Calculated properties

hexagonal Cs$_3$VF$_8$ (space group P6$_3$mc) / r2SCAN shifted to the HSE06 gap / computed excess of the optical onset over the energy gap: 0.06 eV / direct-transition absorption onset at α = 10 × 10⁴ cm⁻¹: 1.99 eV / theoretical maximum power conversion efficiency of a 0.5 μm thick solar cell from direct absorption: 14.6 %
monoclinic Y$_4$Mg$_7$Si$_6$ (space group C2/m) / r2SCAN meta-GGA / unscreened free-carrier plasma energy ħω_p: 2.35 eV / minimum unscreened plasma energy over polarizations: 1.73 eV / energy of the lowest-lying plasmon: 14.10 eV / solar absorptivity of the opaque material: 51 % / VLT (10 nm film): 23 % / width of the hyperbolic region: 0.00 eV
hexagonal RbMgF3 (space group P63/mmc) / r2SCAN meta-GGA / E$_f$: -3.54 eV/atom
Hf2NS (space group P63/mmc) / r2SCAN meta-GGA / E$_f$: -1.66 eV/atom
rhombohedral CaThN$_2$ (space group R$\bar{3}$m) / r2SCAN meta-GGA / ρ$_{calc}$: 7.40 g/cm^3 / energy relative to competing phases: 14 meV/atom / E$_{coh}$: 6.03 eV/atom
K2MgMo2O8·2H2O (space group P-1) / r2SCAN meta-GGA / energy above hull (E$_{hull}$): 0.0 meV/atom / E$_{coh}$: 4.74 eV/atom / ρ$_{calc}$: 3.05 g/cm^3; vs experiment: density 3.037 g/cm³ (triclinic, X-ray density, X-ray powder diffraction)
triclinic C$_2$H$_{20}$CdN$_6$O$_{12}$S$_2$ (space group P$\bar{1}$) / r2SCAN+rVV10 / DOS effective mass m$_d$* of the conduction band: 0.74 mₑ / conduction-band effective DOS at 300 K: 1.6e+19 per cm³ / energy difference between the first and second conduction bands: 0.94 eV / effective mass (holes): 6.4 mₑ / density of states effective mass of holes: 9.1 mₑ / effective density of states in the valence band at 300 K: 6.9e+20 per cm³
monoclinic PbSnSe$_2$ (space group P2$_1$/m) / evGW@r2SCAN / computed E$_g$: 0.77 eV
V2FePt3 (space group Cmmm) / r2SCAN meta-GGA / elastic tensor component C$_{44}$: 144 GPa / elastic tensor component C$_{55}$: 132 GPa / elastic tensor component C$_{66}$: 194 GPa
monoclinic Pu(TeO$_3$)$_2$ (space group P2$_1$/c) / r2SCAN meta-GGA / shortest Te–O distance: 1.87 Å / shortest Pu–O distance: 2.22 Å
a-Ge$_{35}$Te$_{35}$Se$_{30}$ (at.%) / r2SCAN meta-GGA (remark: a learned potential made the glass) / zero-frequency dielectric constant: 17.375
orthorhombic HgGeSe (space group Pmn2$_1$) / r2SCAN with spin–orbit coupling (remark: The undoped crystal's own electrons and holes change the coefficient by 10 μV/K or more up to 10¹⁹ per cm³ at 600 K and up to 10²⁰ at 900 K, and the second set's often at heavier doping and lower temperature too. Those values, of which some even have their sign reversed, hang on the gap, and on giving electrons and holes the same relaxation time. r2SCAN usually makes a gap too narrow. HSE06 gives these bands a gap of 0.45 eV) / intrinsic σ/τ at 300 K: 0.0025 ×10¹⁸ per Ω m s / intrinsic σ/τ at 600 K: 0.27 ×10¹⁸ per Ω m s / intrinsic σ/τ at 900 K: 1.6 ×10¹⁸ per Ω m s
monoclinic C$_3$H$_9$NOSi (space group P2$_1$/c) / r2SCAN+rVV10 / computed E$_g$: 4.71 eV
orthorhombic La$_3$AgIn (space group Cmcm) / r2SCAN meta-GGA / magnetic moment: 0.03 Bohr magnetons per atom
monoclinic Rb$_6$Au$_2$Br$_3$Cl (space group C2/m) / r2SCAN+rVV10 / shortest Rb–Cl distance: 3.33 Å / shortest Rb–Br distance: 3.38 Å / shortest Rb–Au distance: 3.41 Å
MnCo3Al2 (space group P4/mmm) / r2SCAN meta-GGA / shear elastic modulus: 124 GPa / Young's modulus: 304 GPa
orthorhombic LaInO3 (space group Pnma), Mg on La's site, in the growth that favours it most / r2SCAN with HSE06 band edges / defect formation energy at the valence band maximum (q = +1): 2.16 eV / defect formation energy at the valence band maximum (q = 0): 2.63 eV / defect formation energy at the valence band maximum (q = -1): 3.40 eV
tetragonal Y$_3$AsP$_2$ (space group I4/mmm) / r2SCAN meta-GGA / interband contribution to ε$_2$ at 3 eV: 9.0 / interband contribution to ε$_2$ at 5 eV: 8.8
tetragonal RhCuAl$_3$ (space group I4mm), cell parameters taken from AgCuAl$_3$ / HSE06 hybrid DFT / DOS near E$_F$ (about ±0.2 eV): 0.300 states/eV per atom
tetragonal CaAl$_2$Te$_4$ (space group P4/nbm), 300 K / r2SCAN+rVV10 / median speed of heat-carrying phonons along the lowest-κ direction: 1.4 km/s / κ-weighted median phonon lifetime for transport along the least conductive direction: 10 ps
orthorhombic VMo$_2$Ir$_3$ (space group Pmmm) / r2SCAN meta-GGA / compression modulus: 321 GPa
monoclinic CeRuIn (space group C2/m) / r2SCAN meta-GGA / density of states at the Fermi energy: 0.67 per eV per atom
monoclinic Cs$_5$BiMo$_4$O$_{16}$ (space group C2/c), substitutional N on the O site (N$_{O}$), at (0.19, 0.37, 0.26), Wyckoff 8f, defect E$_{form}$ minimized over allowed chemical potentials / r2SCAN with HSE06 band edges / formation energy (E$_F$ = E$_g$/2): 2.68 eV
rhombohedral CaMgAu$_2$ (space group R$\bar{3}$m) / r2SCAN meta-GGA / interband contribution to ε$_2$ at 0.5 eV: 58 / interband contribution to ε$_2$ at 0.75 eV: 25 / interband contribution to ε$_2$ at 1 eV: 13 / interband contribution to ε$_2$ at 1.25 eV: 10 / interband contribution to ε$_2$ at 1.5 eV: 12 / interband contribution to ε$_2$ at 2 eV: 12
orthorhombic ZrTaAl (space group Imma) / r2SCAN meta-GGA / density of states at the Fermi energy: 0.93 per eV per atom
tetragonal Rh$_3$Ni$_3$Ru$_2$Al$_8$ (space group P4/mmm), (001)-plane biaxial strain: -0.5% / HSE06 hybrid DFT / computed E$_g$: 0.00 eV
ZrNb2C (space group Cmmm) / PET-OMat-S (machine-learned potential) (remark: doubtful: the cell is unstable against strain in DFT) / compression modulus: 166 GPa
cubic Y$_4$Te$_3$ (space group I$\bar{4}$3d) / r2SCAN+rVV10 / shear elastic modulus: 37.5 GPa / Young's modulus: 96.2 GPa / Poisson's ratio ν: 0.28 / ρ$_{calc}$: 6.53 g/cm^3 / modulus of hydrostatic compression: 73.8 GPa / A^U: 0.94
cubic MnCoNiGe (space group F$\bar{4}$3m) / r2SCAN meta-GGA / reflectance at 450 nm: 38 % / reflectance at 550 nm: 49 % / reflectance at 633 nm: 47 % / reflectance at 650 nm: 45 %
triclinic Gd$_2$Mn$_3$Sb$_4$S$_{12}$ (space group P$\bar{1}$) / r2SCAN meta-GGA / compression modulus: 44 GPa
hexagonal CrNi$_6$Rh (space group P$\bar{6}$m2) / r2SCAN meta-GGA / ε′(633 nm): -12 / imaginary dielectric function ε$_2$(633 nm): 27
antiperovskite manganese nickel nitride (space group Pm$\bar{3}$m) / r2SCAN meta-GGA / interband contribution to ε$_2$ at 3 eV: 13 / interband contribution to ε$_2$ at 5 eV: 7.7